According to DFT (r2SCAN), the 193Ir Mössbauer spectrum of monoclinic Cs<sub>2</sub>K<sub>2</sub>IrO<sub>4</sub> [C2/m, #12] has an isomer shift against Ir metal (Ir) of 1.70 mm/s.
According to DFT (r2SCAN), the 193Ir Mössbauer spectrum of orthorhombic KPb<sub>2</sub>IrO<sub>6</sub> [Pnnm, #58] has an isomer shift against Ir metal (Ir) of 0.56 mm/s.
According to DFT (r2SCAN), the 193Ir Mössbauer spectrum of rhombohedral La<sub>3</sub>Rh<sub>7</sub>Ir<sub>2</sub> [R-3m, #166] has an isomer shift against Ir metal (Ir) of 0.76 mm/s.
According to DFT (r2SCAN), the 193Ir Mössbauer spectrum of tetragonal Ti<sub>3</sub>RuIr<sub>2</sub> [P4/mmm, #123] has an isomer shift against Ir metal (Ir) of 1.20 mm/s.
According to DFT (r2SCAN), the 193Ir Mössbauer spectrum of tetragonal HfIr<sub>2</sub>Au [P4/mmm, #123] has an isomer shift against Ir metal (Ir) of -0.15 mm/s.
According to DFT (r2SCAN), the 193Ir Mössbauer spectrum of orthorhombic Zr<sub>2</sub>TiNiIr<sub>2</sub>Al<sub>3</sub> [Amm2, #38] has an isomer shift against Ir metal (Ir) of 1.59 mm/s.
At the DFT (r2SCAN) level, the 193Ir Mössbauer spectrum of tetragonal TaIrAl<sub>2</sub> [P4/mmm, #123] shows an isomer shift against Ir metal (Ir) of -0.11 mm/s.
At the DFT (r2SCAN) level, the 193Ir Mössbauer spectrum of NaCeIrH6 [F-43m] shows an isomer shift against Ir metal (Ir) of 0.25 mm/s.